When the (10-10) surface of Pb3SiO8 [P3221] is calculated with DFT-r2SCAN, the surface energy is 0.44 J/m^2.
When C15H10BrFO [P-1] is calculated with r2SCAN+rVV10, the mean atomic volume is 10.4 Å^3/atom.
When tetragonal CoMnCrO₄ [No. 91] (temp. 300 K) is calculated with r2SCAN+U, the lattice contribution to the thermal conductivity parallel to a is 17 W/(m K), the LTC along the b-axis is 17 W/(m K) and the c-axis lattice thermal conductivity is 15 W/(m K).
We ran r2SCAN+rVV10 on monoclinic C₅H₈N₄O [No. 14] and found that its convex hull distance ΔE_hull is 177 meV per atom, its cohesive energy per atom is 4.60 eV per atom and its crystal density is 1.40 g cm⁻³.